Simulation summary

With rSCAN, we obtain for c-BN a calculated E_gap of 5.02 eV. Experiment gives BN (F-43m) a band gap of 6.0 eV (cubic).

Calculations on pyrite-type SnO₂ (space group Pa3̄, no. 205) (-1% biaxial strain in the (111) plane) with GGA-PBE (remark: doubtful) yield a mh* (harmonic average over directions) of 2.342 m0.

Calculations on Li2MgAu3 (space group P4/mmm) with r2SCAN meta-GGA yield a cell volume per atom of 15.7 Å³/atom.

Calculations on fcc VH₂ with r2SCAN meta-GGA yield a D(E) averaged from about 0.2 eV below to about 0.2 eV above EF of 0.461 states/eV per atom, a mean magnitude of the group velocity on the Fermi surface of 3.531 10⁵ m/s, a direction-averaged Drude plasma frequency of 5.138 eV and a (ρλ)_avg over directions of 7.095 10⁻¹⁶ Ω m².

With GGA-PBEsol, we obtain for calcium nitride (Ca₂N) (space group R3̄m, no. 166) (remark: without LO-TO splitting) a highest phonon wavenumber at q = 0 (without LO–TO splitting) of 408 1/cm.

Calculations on HoCuPF (space group P4/nmm) (temperature: 300) with scattering in proportion to the density of states in r2SCAN with spin-orbit coupling yield a thermopower of the undoped material at 300 K with DOS-proportional scattering of -76 μV/K.

With GGA-PBE, we obtain for intermetallic Zr₂Zn (space group I4/mmm, no. 139) a ρ of 6.69 g cm⁻³, a decomposition energy ΔEd (compound minus competing phases) of 14 meV/atom, an atomization energy per atom of 4.68 eV per atom and a density of states at the Fermi energy of 1.17 per eV per atom.

With r2SCAN meta-GGA, we obtain for sodium copper molybdenum chloride (NaCu₂Mo₂Cl₉) (space group P6̄, no. 174) a ρ of 3.31 g cm⁻³, a decomposition energy ΔEd (compound minus competing phases) of 26 meV/atom and an atomization energy per atom of 3.41 eV per atom.

With r2SCAN meta-GGA, we obtain for intermetallic Hf₃Pt (space group Pm3̄n, no. 223) a ΔHf of -0.56 eV per atom.

With GGA-PBEsol, we obtain for L12 Ni₃Ge (space group Pm3̄m, no. 221) (+0.8% uniaxial strain along [111]) a c-axis resistivity–mean free path product of 26.64 10⁻¹⁶ Ω m², an E_strained − E_unstrained of 0.674 meV/atom and a uniaxial stress σ (positive in tension) of 2.415 GPa.

Calculations on TaVN2 (space group P-6m2) with GGA-PBE yield a min. optical phonon freq. at Γ (imag. as negative) of 218.3 1/cm.

Calculations on ordered AgGa₀.₅Al₀.₅O₂ (space group P6̄m2, no. 187) with GGA-PBE yield a unit cell dimension a of 2.976 Å, a unit-cell edge length c of 24.89 Å, a ρ of 6.548 g cm⁻³, an average nearest-neighbor distance of 2.018 Å, a minimum first-shell coordination distance d_min of Ag of 2.118 Å and a longest Ag bond length in the first coordination shell of 2.124 Å.

With r2SCAN+U, we obtain for cobalt niobium chloride (CoNbCl₆) (space group P312, no. 149) a ΔHf of -1.32 eV per atom.

With revTPSS, we obtain for a sheet of Hf2Se3S (-1.6% uniaxial strain along a shortest lattice vector) (remark: doubtful) a conduction-band effective mass of 0.31 m0.

With r2SCAN meta-GGA, we obtain for copper zinc technetium oxide (Cu₂ZnTcO₆) (space group P1̄, no. 2) a ΔHf of -1.18 eV per atom.

With r2SCANh, we obtain for copper magnesium zirconium oxide (Cu₂MgZrO₄) (space group C2/m, no. 12) a magnetization M of 0.00 μB per atom.

With PET-OMAD-S (machine-learned potential), we obtain for VZr₂CN₂ (space group P3m1, no. 156) an incompressibility of 249 GPa.

Calculations on ArC₆ (space group Im3̄m, no. 229) with GGA-PBE yield a cell volume per atom of 7.1 Å³/atom.

Calculations on Hf2TaWN2 (space group P4mm) with PET-OMat-S (machine-learned potential) yield a modulus of rigidity (Hill average) of 81.38 GPa, a Young's modulus (Voigt–Reuss–Hill average) of 214.3 GPa, an elastic modulus C11 of 361.4 GPa, an elastic modulus C12 of 162.5 GPa, an elastic modulus C13 of 139.1 GPa and an elastic modulus C33 of 219.6 GPa.

Calculations on InScAl2N4 (space group R-3m) with GGA-PBE yield a ΔHf of -0.90 eV per atom.

With GGA-PBE, we obtain for MgTiNi2Sb2 (space group I-42d) a ΔHf of -0.55 eV per atom.

With PBE+D3(BJ), we obtain for Al2AsP (space group P-4m2) (-1% uniaxial strain along [110]) (remark: doubtful: it includes the strain energy of another functional's geometry) an E_strained − E_unstrained of -0.590 meV/atom.

Calculations on AlB5P6O24 (space group P-4) with r2SCAN, of the electrons alone, at long wavelengths yield a linear birefringence of 0.004 and a refr. index of 1.470.

Calculations on nitratine (NaNO₃) with revPBE yield a calculated E_gap of 2.85 eV.

Calculations on europium ruthenium phosphide (EuRu₂P₂) (space group I4/mmm, no. 139) with r2SCAN meta-GGA yield an incompressibility of 90 GPa.

With optB86b-vdW, we obtain for tin oxide (SnO) (space group P2₁/c, no. 14) a magnetization M of 0.00 μB per atom.

Calculations on hafnium molybdenum oxide (HfMoO₄) (space group C2/m, no. 12) (no spin) with r2SCAN+rVV10 yield a ΔHf of -2.88 eV per atom.

With HSE06@PBE, we obtain for the (110) surface plane of chalcopyrite CdGeP₂ (space group I4̄2d, no. 122) (8.1 Å film) a calculated Eg (direct) of 1.713 eV. Experiment gives bulk CdGeP2 (chalcopyrite, I-42d) a band gap of 1.8 eV (298 K).

With r2SCAN meta-GGA, we obtain for yttrium tantalum silicide (Y₃Ta₂Si₃) (space group P6₃/mcm, no. 193) (remark: the magnetic order is undecided) a maximum local magnetic moment of 0.03 μ_B, a saturation magnetic polarisation Js of 0.03 T and an abs(P(EF)) of 17 %.

Calculations on Co₂OF₃ (space group Imma, no. 74) with r2SCAN+U yield a ρ of 4.78 g cm⁻³ and a decomposition energy ΔEd (compound minus competing phases) of 60 meV/atom.

With r2SCAN meta-GGA, we obtain for intermetallic KHg₃ (space group Pm3̄n, no. 223) a magnetization M of 0.00 μB per atom.

With r2SCAN meta-GGA, we obtain for rubidium gallium molybdenum oxide (RbGaMo₂O₈) (space group P3̄m1, no. 164) a magnetization M of 0.00 μB per atom.